Cu₂HgGeSe₂Te₂ (space group Fmm2, orthorhombic), -0.8% biaxial strain in the (010) plane | DFT (r2SCAN) | longest distance from Te to its first shell of neighbours: 2.790 Å | strain normal to the (010) plane: 0.618 %